Ti₅VC₃ (space group C2/m) was studied in DFT (r2SCAN), where its ε″ (interband, 3 eV) equals 13 and its ε″ (interband, 5 eV) equals 8.2.
Sr4Au3In (space group Pmm2) was studied in DFT (r2SCAN), where its ε″ (interband, 3 eV) equals 5.5 and its ε″ (interband, 5 eV) equals 4.2.
Sc2ZrTiO (space group P4/mmm) was studied in DFT (r2SCAN), where its ε″ (interband, 3 eV) equals 12 and its ε″ (interband, 5 eV) equals 6.1.
Mn₂RhSi (space group F4̄3m) was studied in DFT (r2SCAN), where its ε″ (interband, 0.5 eV) equals 38, its ε″ (interband, 0.75 eV) equals 30, its ε″ (interband, 1 eV) equals 31, its ε″ (interband, 1.25 eV) equals 22, its ε″ (interband, 1.5 eV) equals 19 and its ε″ (interband, 2 eV) equals 20.
Within DFT (r2SCAN), DyRhIn₅ (space group P4/mmm) is found to have an ε″ (interband, 3 eV) of 13 and an ε″ (interband, 5 eV) of 6.7.
ZrCu₃Zn (space group P2₁/m) was studied in DFT (r2SCAN), where its ε″ (interband, 3 eV) equals 12 and its ε″ (interband, 5 eV) equals 8.7.
Sc₆Mg₂N (space group Fm3̄m) was studied in DFT (r2SCAN), where its ε″ (interband, 3 eV) equals 9.2 and its ε″ (interband, 5 eV) equals 8.2.
MgZrIrPt (space group I-4m2) was studied in DFT (r2SCAN), where its ε″ (interband, 0.5 eV) equals 32, its ε″ (interband, 0.75 eV) equals 36, its ε″ (interband, 1 eV) equals 32, its ε″ (interband, 1.25 eV) equals 28, its ε″ (interband, 1.5 eV) equals 28 and its ε″ (interband, 2 eV) equals 18.
Cu₅AlGe (space group P4/mmm) was studied in DFT (r2SCAN), where its ε″ (interband, 3 eV) equals 7.7 and its ε″ (interband, 5 eV) equals 7.0.
Gd3Cu4Sn4 (space group Immm) was studied in DFT (r2SCAN), where its ε″ (interband, 0.5 eV) equals 31, its ε″ (interband, 0.75 eV) equals 23, its ε″ (interband, 1 eV) equals 18, its ε″ (interband, 1.25 eV) equals 20, its ε″ (interband, 1.5 eV) equals 23 and its ε″ (interband, 2 eV) equals 19.
Within DFT (r2SCAN), Ca2Ni3SnGe (space group Pmma) is found to have an ε″ (interband, 3 eV) of 6.0 and an ε″ (interband, 5 eV) of 5.8.
Within DFT (r2SCAN), Ca₃AgGa₃ (space group C2/m) is found to have an ε″ (interband, 3 eV) of 6.8 and an ε″ (interband, 5 eV) of 5.5.
Y2Au6Ga (space group P-3m1) was studied in DFT (r2SCAN), where its ε″ (interband, 3 eV) equals 5.0 and its ε″ (interband, 5 eV) equals 7.7.
Within r²SCAN+rVV10, SiSe (space group C2) is found to have an ε″ (interband, 0.5 eV) of 2.7, an ε″ (interband, 0.75 eV) of 2.3, an ε″ (interband, 1 eV) of 1.2, an ε″ (interband, 1.25 eV) of 0.73, an ε″ (interband, 1.5 eV) of 0.77 and an ε″ (interband, 2 eV) of 1.1.
Pd9PtBi2 (space group P4/mmm) was studied in DFT (r2SCAN), where its ε″ (interband, 3 eV) equals 12 and its ε″ (interband, 5 eV) equals 5.9.
ScRh₂Al (space group Fm3̄m) was studied in DFT (r2SCAN), where its ε″ (interband, 0.5 eV) equals 64, its ε″ (interband, 0.75 eV) equals 59, its ε″ (interband, 1 eV) equals 44, its ε″ (interband, 1.25 eV) equals 32, its ε″ (interband, 1.5 eV) equals 27 and its ε″ (interband, 2 eV) equals 16.
Within DFT (r2SCAN), Co₅Zn₂SiB₂ (space group P4/mbm) is found to have an ε″ (interband, 3 eV) of 9.4 and an ε″ (interband, 5 eV) of 8.1.
Within r²SCAN+rVV10, Ba₂CaPt₄Bi₃ (space group P4̄m2) is found to have an ε″ (interband, 3 eV) of 11 and an ε″ (interband, 5 eV) of 7.7.
Within DFT (r2SCAN), HfPdAu (space group Cmmm) is found to have an ε″ (interband, 3 eV) of 17 and an ε″ (interband, 5 eV) of 14.
Zr₃NiAl₂N (space group Fd3̄m) was studied in DFT (r2SCAN), where its ε″ (interband, 0.5 eV) equals 45, its ε″ (interband, 0.75 eV) equals 54, its ε″ (interband, 1 eV) equals 45, its ε″ (interband, 1.25 eV) equals 33, its ε″ (interband, 1.5 eV) equals 25 and its ε″ (interband, 2 eV) equals 20.
Cu13Al3 (space group Amm2) was studied in DFT (r2SCAN), where its ε″ (interband, 3 eV) equals 10 and its ε″ (interband, 5 eV) equals 6.6.
ordered MgHf₀.₅Zr₀.₅Rh₂ (space group P4/mmm) was studied in DFT (r2SCAN), where its ε″ (interband, 0.5 eV) equals 79, its ε″ (interband, 0.75 eV) equals 67, its ε″ (interband, 1 eV) equals 56, its ε″ (interband, 1.25 eV) equals 39, its ε″ (interband, 1.5 eV) equals 22 and its ε″ (interband, 2 eV) equals 7.5.
Within DFT (r2SCAN), La₈RuRh₂ (space group C2/m) is found to have an ε″ (interband, 3 eV) of 11 and an ε″ (interband, 5 eV) of 5.5.
Within DFT (r2SCAN), Ca₃Pt₈Ge (space group R3m) is found to have an ε″ (interband, 3 eV) of 13 and an ε″ (interband, 5 eV) of 6.3.
Within r²SCAN+rVV10, Ba3Pd2Sb4 (space group C2/m) is found to have an ε″ (interband, 3 eV) of 10 and an ε″ (interband, 5 eV) of 6.6.
Within DFT (r2SCAN), Pd₁₄GaSn (space group P4/mmm) is found to have an ε″ (interband, 0.5 eV) of 88, an ε″ (interband, 0.75 eV) of 59, an ε″ (interband, 1 eV) of 43, an ε″ (interband, 1.25 eV) of 33, an ε″ (interband, 1.5 eV) of 28 and an ε″ (interband, 2 eV) of 18.
Within DFT (r2SCAN), Hf5Co2Pt (space group I4/mcm) is found to have an ε″ (interband, 3 eV) of 15 and an ε″ (interband, 5 eV) of 10.
Within DFT (r2SCAN), MgNiSn₃ (space group Cmmm) is found to have an ε″ (interband, 0.5 eV) of 69, an ε″ (interband, 0.75 eV) of 43, an ε″ (interband, 1 eV) of 36, an ε″ (interband, 1.25 eV) of 33, an ε″ (interband, 1.5 eV) of 31 and an ε″ (interband, 2 eV) of 24.
YCu₄Sn (space group F4̄3m) was studied in DFT (r2SCAN), where its ε″ (interband, 0.5 eV) equals 49, its ε″ (interband, 0.75 eV) equals 12, its ε″ (interband, 1 eV) equals 7.0, its ε″ (interband, 1.25 eV) equals 8.6, its ε″ (interband, 1.5 eV) equals 55 and its ε″ (interband, 2 eV) equals 40.
Within DFT (r2SCAN), ZrMo₂ (space group P6₃/mmc) is found to have an ε″ (interband, 3 eV) of 22 and an ε″ (interband, 5 eV) of 15.
Hf5Ru4Pd (space group P4/mmm) was studied in DFT (r2SCAN), where its ε″ (interband, 3 eV) equals 14 and its ε″ (interband, 5 eV) equals 13.
Within DFT (r2SCAN), Mg₂MoRu (space group P4mm) is found to have an ε″ (interband, 0.5 eV) of 14, an ε″ (interband, 0.75 eV) of 25, an ε″ (interband, 1 eV) of 28, an ε″ (interband, 1.25 eV) of 27, an ε″ (interband, 1.5 eV) of 36 and an ε″ (interband, 2 eV) of 25.